AuZn13 (space group C2/m, no. 12) | DFT-r2SCAN | permittivity at 633 nm (ε1): -26 | permittivity at 633 nm (ε2): 41
Na2CoSnI6 (space group R3, no. 146) | DFT-r2SCAN (remark: doubtful) | lowest optical phonon at the zone centre (negative if imaginary): 39.77 cm⁻¹
ErUC2 (space group R-3m, no. 166) | DFT-r2SCAN (remark: 4f moments left out) | largest atomic moment: 0.88 μB | magnetisation: 0.00 T | size of the spin polarisation at Fermi level: 0.00 % | lead of parallel spins over the best other order: -6 meV per magnetic atom
RbTl2CdCl5 (space group Immm, no. 71) | r2SCAN+rVV10 | mean Bader basin volume (Rb): 30.5 Å³ | mean Bader basin volume (Tl): 32.4 Å³ | mean Bader basin volume (Cd): 15.0 Å³ | mean Bader basin volume (Cl): 31.7 Å³
C14H8Fe2N6O4S4 (space group P-1), at 4 GPa | r2SCAN+D3(BJ) (remark: doubtful) | hole mass (harmonic mean over directions): 1.974 m_e
beta-tantalum heminitride | DFT-r2SCAN | rms displacement at 298 K (Ta, c): 0.049 Å | rms displacement at 298 K (Ta, perpendicular to c): 0.050 Å | rms displacement at 298 K (N, c): 0.058 Å | rms displacement at 298 K (N, perpendicular to c): 0.056 Å
MgPd3Al2 (space group P4/mmm, no. 123) | DFT-r2SCAN | states at the Fermi level: 0.32 per eV per atom
LiIrGe2O6 (space group R3) | MACE-MPA-0 (machine-learned potential) (remark: without LO-TO splitting) | highest zone-center phonon frequency: 592 cm⁻¹
CaMgAg4 (space group F-43m, no. 216) | DFT-r2SCAN | bulk modulus: 70 GPa
rock-salt YBi (space group Fm-3m), (110) surface, ending in YBi over YBi | r2SCAN+rVV10 | outer atoms move out from slab middle (Y): -0.23 Å | outer atoms move out from slab middle (Bi): 0.22 Å
Na3BiO(OH)4·2H2O (space group P-1, no. 2) | r2SCAN+rVV10 | elastic constant (C45): -4.1 GPa | elastic constant (C46): 0.4 GPa | elastic constant (C56): 0.9 GPa
BaGa2GeS6 (space group P1) | DFT-HSE06 | net magnetic moment: 0.00 μB per atom
MgFe5Rh6 (space group Immm, no. 71) | DFT-r2SCAN | calculated band gap: 0.00 eV
MgCdSe2 (space group I-42d) | DFT-HSE06 | volume: 27.6 Å³ per atom
Al3BN2Sb2 (space group Cm, no. 8) | DFT-HSE06 | lowest optical phonon at the zone centre (negative if imaginary): 80.46 cm⁻¹
W3MoSe4S4 (space group P3m1, no. 156) | r2SCAN+rVV10 | electron density of states mass: 1.2 m_e | effective density of conduction states at 300 K: 3.5e+19 per cm³ | distance to the next conduction band: 0.32 eV | hole mass: 0.98 m_e | hole density of states mass: 0.92 m_e | effective density of valence states at 300 K: 2.2e+19 per cm³